Simulation summary

Compound, Symmetry, Case, Method, Remark, Result
Ga4ZnCa5, P4/mmm, -, DFT (r2SCAN), -, "ε″ (interband, 0.5 eV) 42; ε″ (interband, 0.75 eV) 23; ε″ (interband, 1 eV) 16; ε″ (interband, 1.25 eV) 14; ε″ (interband, 1.5 eV) 17; ε″ (interband, 2 eV) 8.9"
PdIrLaP2, P4/nmm, -, DFT (r2SCAN), -, "bare intraband plasma frequency ħω_p 4.41 eV; minimum principal-axis bare plasma energy ħω_p,min 2.95 eV; lowest bulk plasmon energy 17.50 eV; solar energy absorption of an opaque layer 50 %; T_vis of a 10 nm film 42 %; width of the photon-energy range with hyperbolic dispersion 0.00 eV"
half-Heusler PbPtZr, -, -, DFT (r2SCAN), -, compression modulus 134 GPa
Cd2K2CsCl7, I4/mmm, -, r²SCAN+rVV10, -, cell volume per atom 28.9 Å³/atom
Ba2OI2, Ibam, 300 K, r²SCAN+rVV10, -, phonon thermal conductivity in the a direction inside one 100 nm grain 0.55 W/(m·K); κ_L ∥ b (within one 100 nm grain) 0.56 W/(m·K); lattice contribution to the thermal conductivity along c within one grain of size 100 nm 1.4 W/(m·K)
GaCuNiSr, R3m, -, BEEF-vdW, -, density of states within about 0.2 eV of the Fermi energy 0.547 states/eV per atom; Fermi velocity averaged over the Fermi surface 5.599 10⁵ m/s
1L-PtTe2/titanium diselenide, -, -, r²SCAN+rVV10, -, work of adhesion W_adh for rigid separation 0.288 J/m2; interfacial spacing 3.40 Å; WF of the contact 5.52 eV; shift of the vacuum level caused by the 2D overlayer -0.631 eV
BiCuSr, P63/mmc, -, r²SCAN+SOC, "The undoped crystal's own electrons and holes change the coefficient by 10 μV/K or more up to 10¹⁹ per cm³ at 300 K, up to 10²⁰ at 600 K and up to 10²⁰ at 900 K, and the second set's often at heavier doping and lower temperature too. Those values, of which some even have their sign reversed, hang on the overlap, and on giving electrons and holes the same relaxation time. r2SCAN can close a real gap", ratio of electrical conductivity to relaxation time at 300 K without doping 6.9 ×10¹⁸ per Ω m s; ratio of electrical conductivity to relaxation time at 600 K without doping 10 ×10¹⁸ per Ω m s; ratio of electrical conductivity to relaxation time at 900 K without doping 15 ×10¹⁸ per Ω m s
Ca3SF3, R-3, -, DFT (r2SCAN), -, m* of holes parallel to the (001) plane 4.4 m0; hole effective mass along the c axis 13 m0
Li3La2NpSe6, C2/m, -, r²SCAN+rVV10, -, cell volume per atom 25.2 Å³/atom
enargite-type Cu3PS4, -, -, r²SCAN+rVV10, -, computed direct band gap 1.47 eV
AlPdIrTi, F-43m, -, DFT (r2SCAN), -, "ε″ (interband, 3 eV) 15; ε″ (interband, 5 eV) 9.2"
MgSrH4, Cmc21, "Ba_Sr center, 1 out of 8", DFT-LDA, -, computed width of the largest electronic gap close to E_F 2.144 eV; computed ε(lowest unoccupied) − ε(highest occupied) 2.144 eV
Lu2Sn2O7, Fd-3m, "Ce on Lu's site, in the growth that favours it most", r²SCAN with HSE06 band edges, further charges may be stable, formation energy with the Fermi level at midgap -0.42 eV
ordered SnTe0.2Se0.8, C2/m, p-type carriers, r²SCAN+SOC, "The undoped crystal's own electrons and holes change the coefficient by 10 μV/K or more up to 10¹⁸ per cm³ at 300 K, up to 10¹⁹ at 600 K and up to 10²⁰ at 900 K, and the second set's often at heavier doping and lower temperature too. Those values, of which some even have their sign reversed, hang on the gap, and on giving electrons and holes the same relaxation time. r2SCAN usually makes a gap too narrow. HSE06 gives these bands a gap of 0.14 eV", thermopower at 300 K for a doping level of 1e+18 cm⁻³ 132 μV/K; thermopower at 300 K for a doping level of 1e+19 cm⁻³ 227 μV/K; thermopower at 300 K for a doping level of 1e+20 cm⁻³ 73 μV/K; thermopower at 300 K for a doping level of 1e+21 cm⁻³ 42 μV/K
zircon-type VTbO4, -, -, hybrid DFT (HSE06), -, clamped-ion dielectric permittivity ε(∞) 3.79; index of refraction 1.95; n_max − n_min 0.181; normal-incidence reflectivity from ε_∞ 0.103; electronic polarisability 9.26 Å³ per formula unit